Task: estimate the DFT-LDA result for Ag₃Au₃H₄F₂ in Cm.
Answer: volume of the unit cell 303.6 Å³, number of formula units Z 2 and volume per atom 12.65 Å³

Q: What does DFT (r2SCAN) give for CaNiIn₄ in Cmcm?
A: The conventional cell volume is 536.9 Å³ and the number of atoms in the cell is 24.

Task: estimate the vdW-DF2 result for InGaSeTe in R3m.
Answer: conventional cell volume (hexagonal axes) 827.7 Å³ and number of atoms in the cell 24

Q: What does PBE+D3(BJ) give for TiReS₃Se in P3m1?
A: The unit cell volume is 108.3 Å³, the number of formula units Z is 1 and the volume per atom is 18.06 Å³.

Task: estimate the DFT (PBEsol) result for Cu₃Mg₂CdSb₄ in P4̄2m.
Answer: unit cell volume 239.5 Å³ and number of formula units Z 1

Task: estimate the DFT (r2SCAN) result for PtF3 in R-3.
Answer: cell volume V (hexagonal axes) 320.9 Å³ and number of atoms in the cell 24

Task: estimate the PET-OMat-S (machine-learned potential) result for Ce₃HfO₈ in P4/mmm.
Answer: unit cell volume (Z = 1) 154.4 Å³

Task: estimate the DFT (PBEsol) result for Hg₂Cu₂S₃Te in Cm.
Answer: cell volume 360.4 Å³, number of formula units Z 2 and volume per atom 22.52 Å³